HSEsol run on cubic In₄Fe (space group Im-3m, no. 229) (remark: doubtful) finished: cell volume = 234.5 Å³, number of formula units Z = 2
r2SCAN run on trigonal Lu₂S (space group P-3m1, no. 164) finished: cell volume = 70.53 Å³, number of formula units Z = 1, volume per atom = 23.51 Å³
r2SCAN run on orthorhombic Ga₂SiO (space group Fdd2, no. 43) finished: cell volume (Z = 8) = 531.0 Å³
r2SCAN run on trigonal rubidium silicofluoride (Rb₂SiF₆) (space group P-3m1, no. 164) finished: cell volume = 134.4 Å³, number of atoms in the cell = 9, volume per atom = 14.93 Å³
PBE run on monoclinic gallium sesquitelluride (Ga₂Te₃) (space group Cc, no. 9) finished: cell volume (Z = 4) = 672.1 Å³
r2SCAN run on tetragonal Al₄Nb₂La (space group I4/mmm, no. 139) finished: cell volume (14 atoms) = 271.7 Å³, volume per atom = 19.40 Å³
SevenNet-l3i5 (machine-learned potential) run on tetragonal Rb₂TeF₄Br₂ (space group I4/mmm, no. 139) finished: cell volume = 522.3 Å³, number of formula units Z = 2, volume per atom = 29.02 Å³
PET-OMAD-S (machine-learned potential) run on tetragonal Mg₂Sr₃ (space group P4/mmm, no. 123) finished: cell volume (10 atoms) = 385.9 Å³, volume per atom = 38.59 Å³
PBEsol run on tetragonal Rh₂SrGe₂ (space group I4/mmm, no. 139) finished: cell volume = 185.6 Å³, number of formula units Z = 2, volume per atom = 18.56 Å³
PBEsol run on monoclinic AuCuLa₂Se₄ (space group P2/c, no. 13) finished: cell volume = 373.6 Å³, number of formula units Z = 2
vdW-DF-C09 run on tetragonal silver indium ditelluride (AgInTe₂) (space group I-42d, no. 122) finished: cell volume (16 atoms) = 542.1 Å³, volume per atom = 33.88 Å³
r2SCAN+U run on orthorhombic Ni₂CaO₄ (space group Cmcm, no. 63) finished: cell volume = 278.6 Å³, number of formula units Z = 4
vdW-DF-C09 run on rhombohedral IrAlF₆ (space group R-3, no. 148) finished: cell volume (hexagonal axes) = 260.1 Å³, number of formula units Z = 3, volume per atom = 10.84 Å³
PBE run on hexagonal MoTiN₂ (space group P-6m2, no. 187) finished: cell volume = 39.29 Å³, number of atoms in the cell = 4
r2SCAN run on Pt3PbBiS2 (space group R-3m) finished: cell volume (hexagonal axes, 21 atoms) = 468.7 Å³, volume per atom = 22.32 Å³
r2SCAN run on CdZnIn4O8 (space group R3m) finished: cell volume (hexagonal axes) = 556.9 Å³, number of formula units Z = 3
r2SCAN run on orthorhombic ZrAsS (space group Immm, no. 71) finished: cell volume (12 atoms) = 232.4 Å³
r2SCAN run on hexagonal Ti₂CSb (space group P6₃/mmc, no. 194) finished: cell volume (8 atoms) = 119.4 Å³
r2SCAN run on Sc3AuO (space group I4/mcm) finished: cell volume (20 atoms) = 331.6 Å³
BEEF-vdW run on monoclinic Au₆MnTa (space group C2/m, no. 12) finished: cell volume = 287.3 Å³, number of atoms in the cell = 16
r2SCAN+D4 run on rhombohedral moly disulfide finished: cell volume (hexagonal axes) = 163.1 Å³, number of formula units Z = 3
r2SCAN run on orthorhombic TaBa₃As₃O (space group Pnma, no. 62) finished: cell volume = 1029 Å³, number of formula units Z = 4
TM run on Ti2ZrVGe2 (space group P-4m2) finished: cell volume (Z = 1) = 99.46 Å³
r2SCAN+rVV10 run on monoclinic Pb₂AgHCl₆ (space group P2₁/c, no. 14) finished: cell volume = 455.6 Å³, number of formula units Z = 2